We ran DFT-r2SCAN on GdCoC (P42/mmc) and found that its main component V_zz of the EFG tensor at Gd is -12.3 ×10²¹ V/m², its EFG asymmetry (Gd) is 0.00, its modulus of the gadolinium nuclear quadrupole coupling e²Qq/h is 379 MHz, its highest-frequency Gd NQR line is 189 MHz, its main component V_zz of the EFG tensor at Co is -8.47 ×10²¹ V/m² and its EFG asymmetry (Co) is 0.17.